Computed values

When GaFeI6 (space group Cm) is calculated with MACE-MPA-0+D3(BJ) (machine-learned potential), the unit cell volume is 643.6 Å³ and the number of formula units Z is 2.
We ran PET-MAD-S 1.6 (machine-learned potential) on W2GaCuO8 (space group C2/c) and found that its unit cell volume (48 atoms) is 515.5 Å³.